Simulation summary

Crystal  Space group  Method  Result
trigonal Gd2H2IBr3  P3m1  r2SCAN+rVV10  Gd-projected spin moment magnitude from a calculation with spin-orbit coupling 6.84 μ_B
tetragonal CeMnPuO6  P42nm  r2SCAN+U  Mn-projected spin moment magnitude from a calculation with spin-orbit coupling 3.39 μ_B; Pu-projected spin moment magnitude from a calculation with spin-orbit coupling 2.55 μ_B; total spin magnetic moment with spin-orbit coupling 6.84 μB per formula unit
Ti6Pt5Cu  C2/m  r2SCAN meta-GGA  Ti-projected spin moment magnitude from a calculation with spin-orbit coupling 0.59 μ_B
monoclinic KHgPdF6  C2  r2SCAN meta-GGA  Pd-projected spin moment magnitude from a calculation with spin-orbit coupling 0.61 μ_B; total spin magnetic moment with spin-orbit coupling 1.00 μB per formula unit
monoclinic Na2BaPuCl8  P2/m  r2SCAN+U  Pu-projected spin moment magnitude from a calculation with spin-orbit coupling 3.68 μ_B; total spin magnetic moment with spin-orbit coupling 3.84 μB per formula unit
orthorhombic Ni6Cu5Sn  Cmmm  r2SCAN meta-GGA  Ni-projected spin moment magnitude from a calculation with spin-orbit coupling 0.13 μ_B; total spin magnetic moment with spin-orbit coupling 0.66 μB per formula unit
tetragonal TaFeRu2  P4/mmm  r2SCAN meta-GGA  Fe-projected spin moment magnitude from a calculation with spin-orbit coupling 3.46 μ_B; Ru-projected spin moment magnitude from a calculation with spin-orbit coupling 0.61 μ_B
rhombohedral UGeCl6  R-3  r2SCAN+U  U-projected spin moment magnitude from a calculation with spin-orbit coupling 1.78 μ_B; total spin magnetic moment with spin-orbit coupling 1.90 μB per formula unit
cubic NpN2  Fm-3m  r2SCAN meta-GGA  Np-projected spin moment magnitude from a calculation with spin-orbit coupling 1.08 μ_B; N-projected spin moment magnitude from a calculation with spin-orbit coupling 0.20 μ_B; total spin magnetic moment with spin-orbit coupling 0.85 μB per formula unit
tetragonal Ta5Cr4Fe  P4/mmm  r2SCAN meta-GGA  Cr-projected spin moment magnitude from a calculation with spin-orbit coupling 0.96 μ_B; Fe-projected spin moment magnitude from a calculation with spin-orbit coupling 1.28 μ_B
triclinic Ag2HgF6  P-1  r2SCAN+rVV10  Ag-projected spin moment magnitude from a calculation with spin-orbit coupling 0.46 μ_B
tetragonal NpPtGa5  P4/mmm  r2SCAN meta-GGA  Np-projected spin moment magnitude from a calculation with spin-orbit coupling 3.23 μ_B
monoclinic Sr2CuNpO6  C2/m  r2SCAN+U  Cu-projected spin moment magnitude from a calculation with spin-orbit coupling 0.67 μ_B; Np-projected spin moment magnitude from a calculation with spin-orbit coupling 0.98 μ_B
monoclinic Cs2Cu2AuI6  C2/m  r2SCAN+rVV10  Au-projected spin moment magnitude from a calculation with spin-orbit coupling 0.16 μ_B
cubic Fe3PtO  Pm-3m  r2SCAN meta-GGA  Fe-projected spin moment magnitude from a calculation with spin-orbit coupling 3.05 μ_B; Pt-projected spin moment magnitude from a calculation with spin-orbit coupling 0.47 μ_B; O-projected spin moment magnitude from a calculation with spin-orbit coupling 0.20 μ_B; total spin magnetic moment with spin-orbit coupling 10.09 μB per formula unit
rhombohedral Ra2YbMoO6  R-3m  r2SCAN+U  Yb-projected spin moment magnitude from a calculation with spin-orbit coupling 0.67 μ_B; Mo-projected spin moment magnitude from a calculation with spin-orbit coupling 0.48 μ_B; total spin magnetic moment with spin-orbit coupling 0.09 μB per formula unit
rhombohedral CsNpCl6  R-3m  r2SCAN+U  Np-projected spin moment magnitude from a calculation with spin-orbit coupling 2.04 μ_B
monoclinic Cm(OH)2Br  P21/m  r2SCAN meta-GGA  size of the spin moment μS per curium atom with spin-orbit interaction included 6.31 μ_B
W2Fe3P  P63/mmc  r2SCAN meta-GGA  Fe-projected spin moment magnitude from a calculation with spin-orbit coupling 2.49 μ_B
trigonal Sc6Sn2O  P-3m1  r2SCAN meta-GGA  Sc-projected spin moment magnitude from a calculation with spin-orbit coupling 0.37 μ_B; total spin magnetic moment with spin-orbit coupling 4.98 μB per formula unit
monoclinic Ra2CmF8  C2/m  r2SCAN meta-GGA  size of the spin moment μS per curium atom with spin-orbit interaction included 5.36 μ_B; total spin magnetic moment with spin-orbit coupling 5.83 μB per formula unit
cubic Ni3AuO  Pm-3m  r2SCAN meta-GGA  Ni-projected spin moment magnitude from a calculation with spin-orbit coupling 0.72 μ_B
NaPuVBr6  P-31c  r2SCAN+U  Pu-projected spin moment magnitude from a calculation with spin-orbit coupling 4.65 μ_B; V-projected spin moment magnitude from a calculation with spin-orbit coupling 2.60 μ_B
monoclinic Ce4CI2BrCl2  C2/m  r2SCAN+U  Ce-projected spin moment magnitude from a calculation with spin-orbit coupling 1.01 μ_B; total spin magnetic moment with spin-orbit coupling 0.00 μB per formula unit
triclinic FrZnVP6O18  P1  r2SCAN+U  V-projected spin moment magnitude from a calculation with spin-orbit coupling 1.57 μ_B; total spin magnetic moment with spin-orbit coupling 2.00 μB per formula unit
cubic WCr4Ir  F-43m  r2SCAN meta-GGA  Cr-projected spin moment magnitude from a calculation with spin-orbit coupling 0.31 μ_B
monoclinic LaNiTeO6  C2  r2SCAN+U  Ni-projected spin moment magnitude from a calculation with spin-orbit coupling 0.99 μ_B; total spin magnetic moment with spin-orbit coupling 1.00 μB per formula unit
tetragonal Ni4Pd15Pt  P4/mmm  r2SCAN meta-GGA  Ni-projected spin moment magnitude from a calculation with spin-orbit coupling 1.09 μ_B; Pt-projected spin moment magnitude from a calculation with spin-orbit coupling 0.32 μ_B; total spin magnetic moment with spin-orbit coupling 9.52 μB per formula unit
monoclinic TlInPuCl6  Pc  r2SCAN+U  Pu-projected spin moment magnitude from a calculation with spin-orbit coupling 3.69 μ_B; total spin magnetic moment with spin-orbit coupling 3.84 μB per formula unit
NaBaNpBr6  P-31c  r2SCAN+rVV10  Np-projected spin moment magnitude from a calculation with spin-orbit coupling 3.64 μ_B; total spin magnetic moment with spin-orbit coupling 3.88 μB per formula unit
Ra2AlCmO5  P21/m  r2SCAN meta-GGA  size of the spin moment μS per curium atom with spin-orbit interaction included 6.10 μ_B
RbMgNpTe3  Cmcm  r2SCAN+rVV10  Np-projected spin moment magnitude from a calculation with spin-orbit coupling 3.72 μ_B; total spin magnetic moment with spin-orbit coupling 3.88 μB per formula unit